Computed values

| crystal | space group | method | tuned short-range Fock exchange fraction α [%] | spatial spread of the Wannier orbital on which the hybrid functional is tuned [Å²] |
|---|---|---|---|---|
| CuN3 | I41/amd | an optimally tuned hybrid (PBE-based) | 28.0 | 1.34 |